Calculated properties

Calculations on PdFe₂B (Cmcm, orthorhombic) with GAM (remark: another spin order may be lower) yield a magnetic moment of 5.19 μB/formula unit.
Calculations on CaPt₂B (P6₂22, hexagonal) with r²SCAN yield a magnetic moment per formula unit of 0.00 μB.
Calculations on Mn₂Si (Fm-3m, cubic) with r²SCAN yield a magnetic moment per formula unit of 0.00 μB.
With rev-vdW-DF2, we obtain for Y₂OsBr₂ (R-3m, rhombohedral) a total magnetic moment of 0.00 μB per formula unit.
With r²SCAN, we obtain for Pt₄Si₇ (P-43m, cubic) a total magnetic moment per formula unit of 0.00 Bohr magnetons.
With r²SCAN+rVV10, we obtain for Sr3Ge2O7 (P21/m) a magnetic moment per formula unit of 0.00 μB.
Calculations on GeVO₄ (Cmcm, orthorhombic) with HSE06 (remark: the magnetic order is undecided) yield a net magnetic moment of 0.00 μB/formula unit.
Calculations on CaY₃Si₈ (P-4m2, tetragonal) with r²SCAN yield a total spin moment of 0.00 μB per formula unit.
Calculations on VSiO₃ (C2/c, monoclinic) with HSE06 yield a magnetic moment per formula unit of 0.00 μB.
Calculations on ZrH₂B₂O₄ (P-4m2, tetragonal) with r²SCAN+D4 yield a total magnetic moment per formula unit of 0.00 μB.
With r²SCAN, we obtain for LaAsS (Pnma, orthorhombic) a total magnetic moment of 0.00 μB per formula unit.
With r²SCAN, we obtain for Be₄GaO₄N (Imm2, orthorhombic) a total spin moment of 0.00 μB/formula unit.